| Formula | Symmetry | Case | Method | Remark | Result |
|---|---|---|---|---|---|
| Cu2InAlTe4 | I-42m | electrons | HSE06 + spin-orbit coupling | - | Seebeck coefficient at room temperature and a carrier concentration of 1e+18 cm⁻³ -380 μV/K; Seebeck coefficient at room temperature and a carrier concentration of 1e+19 cm⁻³ -189 μV/K; Seebeck coefficient at room temperature and a carrier concentration of 1e+20 cm⁻³ -60 μV/K; Seebeck coefficient at room temperature and a carrier concentration of 1e+21 cm⁻³ -23 μV/K |
| β-strontium hafnium sulfide | - | valence-band holes | r2SCAN + spin-orbit coupling | - | Seebeck coefficient at room temperature and a carrier concentration of 1e+18 cm⁻³ 460 μV/K; Seebeck coefficient at room temperature and a carrier concentration of 1e+19 cm⁻³ 270 μV/K; Seebeck coefficient at room temperature and a carrier concentration of 1e+20 cm⁻³ 115 μV/K; Seebeck coefficient at room temperature and a carrier concentration of 1e+21 cm⁻³ 53 μV/K |
| orthorhombic Sr₂C₃ | Fdd2 | n-type conduction | HSE06 + spin-orbit coupling | - | Seebeck coefficient at room temperature and a carrier concentration of 1e+18 cm⁻³ -641 μV/K; Seebeck coefficient at room temperature and a carrier concentration of 1e+19 cm⁻³ -443 μV/K; Seebeck coefficient at room temperature and a carrier concentration of 1e+20 cm⁻³ -250 μV/K; Seebeck coefficient at room temperature and a carrier concentration of 1e+21 cm⁻³ -80 μV/K |
| CdZnGe2P4 | I-4 | holes | r2SCAN + spin-orbit coupling | - | Seebeck coefficient at room temperature and a carrier concentration of 1e+18 cm⁻³ 504 μV/K; Seebeck coefficient at room temperature and a carrier concentration of 1e+19 cm⁻³ 315 μV/K; Seebeck coefficient at room temperature and a carrier concentration of 1e+20 cm⁻³ 156 μV/K; Seebeck coefficient at room temperature and a carrier concentration of 1e+21 cm⁻³ 49 μV/K |
| orthorhombic BaTeSe | Imm2 | valence-band holes | HSE06 + spin-orbit coupling | - | Seebeck coefficient at room temperature and a carrier concentration of 1e+20 cm⁻³ -4 μV/K |
| tetragonal CaCu₂O₄ | I4₁/a | n-type conduction | r2SCAN + spin-orbit coupling | The undoped crystal's own electrons and holes change the coefficient by 10 μV/K or more up to 10¹⁹ per cm³ at 900 K, and the second set's often at heavier doping and lower temperature too. Those values hang on the gap, and on giving electrons and holes the same relaxation time. r2SCAN usually makes a gap too narrow | Seebeck coefficient at room temperature and a carrier concentration of 1e+18 cm⁻³ -628 μV/K; Seebeck coefficient at room temperature and a carrier concentration of 1e+19 cm⁻³ -430 μV/K; Seebeck coefficient at room temperature and a carrier concentration of 1e+20 cm⁻³ -236 μV/K; Seebeck coefficient at room temperature and a carrier concentration of 1e+21 cm⁻³ -77 μV/K |
| monoclinic MgWO₄ (magnesium wolframate) | P2/c | n-type conduction | r2SCAN + spin-orbit coupling | - | Seebeck coefficient at room temperature and a carrier concentration of 1e+18 cm⁻³ -653 μV/K; Seebeck coefficient at room temperature and a carrier concentration of 1e+19 cm⁻³ -455 μV/K; Seebeck coefficient at room temperature and a carrier concentration of 1e+20 cm⁻³ -262 μV/K; Seebeck coefficient at room temperature and a carrier concentration of 1e+21 cm⁻³ -101 μV/K |
| orthorhombic CsAlCl₄ (caesium tetrachloroaluminate) | Pnma | n-type conduction | HSE06 + spin-orbit coupling | - | Seebeck coefficient at room temperature and a carrier concentration of 1e+18 cm⁻³ -382 μV/K; Seebeck coefficient at room temperature and a carrier concentration of 1e+19 cm⁻³ -193 μV/K; Seebeck coefficient at room temperature and a carrier concentration of 1e+20 cm⁻³ -58 μV/K |